Simulation summary

r²SCAN run on Ti2Fe (Cmcm, orthorhombic) finished: calculated band gap = 0.00 eV
r²SCAN+D4 run on B2 YAu (Pm-3m, cubic) finished: formation energy = -0.91 eV/atom
r²SCAN run on B2 ScRh (Pm-3m), (100) surface, ending in half a plane of Sc over Rh finished: tensile surface stress averaged over directions = 4.2 N/m
r²SCAN run on Sc2MnAlC (P4/mmm, tetragonal) finished: plasma frequency = 2.94 eV, rms Fermi velocity = 4.48 ×10⁵ m/s, resistivity times mean free path = 26.7 ×10⁻¹⁶ Ω m², lowest plasma frequency = 2.42 eV, highest plasma frequency = 3.17 eV, resistivity times mean free path along best axis = 23.6 ×10⁻¹⁶ Ω m²
an optimally tuned hybrid with spin-orbit coupling run on BaAl4Se7 (Pc, monoclinic), geometry from r2SCAN plus rVV10 nonlocal correlation finished: calculated band gap = 4.06 eV
PBEsol run on Hf2ZrN2 (R3m), at 5 GPa finished: reflectance at 589 nm = 55.40 %, refractive index at 589 nm = 2.709, extinction coefficient at 589 nm = 3.247, refractive index at 193 nm = 2.296, extinction coefficient at 193 nm = 1.841
HSE06 run on MgSn(AsO4)2 (C2/m, monoclinic) finished: least vertical distance from the electrons' band to the next, near its edge, in HSE06, up to 5 eV = 2.92 eV
r²SCAN with independent particles and r²SCANh's gap, at long wavelengths run on chalcopyrite ZnGeP2 (I-42d, tetragonal), gap: own, wavelength: 589, thickness: 500 finished: long-wave refractive index by independent particles = 3.13, long-wave birefringence by independent particles = 0.020 [experiment: refractive index = 3.09 (chalcopyrite), size of the birefringence = 0.04 (chalcopyrite, approximate)]
r²SCAN run on (111)-oriented Ti6Al2C surface (Fm-3m, cubic), 18.9 Å slab finished: density of states within about 0.2 eV of the Fermi level = 0.855 states/eV per atom, spin polarisation near the Fermi level = -40.54 %, largest spin moment on one atom = 0.802 μB
r²SCAN run on W3MoO12 (I4mm), at 6 GPa (remark: doubtful) finished: electron effective mass = 0.26 m_e
r²SCAN run on La2Ga3 (Cmce, orthorhombic) finished: formation energy = -0.67 eV/atom
r²SCAN run on (100)-oriented RbIO3 surface (Pmn21, orthorhombic), 12.6 Å slab finished: surface electron affinity = 2.66 eV
r²SCAN+U run on ZnNi4O5 (Immm, orthorhombic), 600 K finished: frequency below which heat is carried in 100 nm grains (50%) = 114 cm-1, frequency below which heat is carried in 100 nm grains (90%) = 279 cm-1
r²SCAN+rVV10 run on C32H28MnO10 (P-1, triclinic) finished: magnetic moment = 0.00 μB/atom
r²SCAN+U run on Sr2CoTiO6 (Fm-3m, cubic) finished: electrons per atom (filled shells, Co 3d) = 6.9, band centre from the valence band top (filled shells, Co 3d) = -4.02 eV, electrons per atom (filled shells, Ti 3d) = 2.0, band centre from the valence band top (filled shells, Ti 3d) = -3.46 eV, electrons per atom (filled shells, O 2p) = 5.1, band centre from the valence band top (filled shells, O 2p) = -2.43 eV
r²SCAN run on MoP (P-6m2), dilute S solute (remark: it replaces P; with a chemical potential of -1.42 eV for the replaced atom) finished: heat of solution from its element = -0.87 eV
r²SCAN run on Ga4AlN5 (I-4, tetragonal) finished: volume = 11.2 Å³/atom
HSE06 with spin–orbit coupling run on Ba5Bi2O2 (P4/mmm), holes finished: highest power factor over relaxation time (with a coefficient of at least 100 microvolt per K, 600 K) = 8.0 ×10¹⁰ W/(m K² s)
r²SCAN+rVV10 run on film of hexagonal Zr3Al3C5(0001) on orthorhombic Ge2ON2(100) finished: shortest distance across = 1.69 Å, interface dipole = -5.41 eV
strained cells' levels (r²SCAN, without spin-orbit coupling) run on Ag2MgSiTe4 (I-4, tetragonal) finished: electrons' deformation potential = 3.3 eV
r²SCAN+U and HSE06 run on CaFe2Si4O12 (C2) finished: strongest infrared line = 884 cm-1, strongest infrared line's intensity = 2446 km/mol, total infrared intensity = 17089 km/mol, highest polar longitudinal frequency = 1164 cm-1
r²SCAN run on CaGa2O4 (P21/c, monoclinic), neutral vacant oxygen site (Va(O)), 4e site (0.14, 0.74, 0.07), under O-rich conditions finished: unrelaxed formation energy = 4.93 eV, change of net moment = 0.0 μB
r²SCAN+U run on TlNp6O18 (P1, triclinic) finished: energy above hull = 16 meV/atom, density = 7.00 g/cm³
r²SCAN run on SrCaZn2Sn2 (P-3m1, trigonal) finished: formation energy = -0.59 eV/atom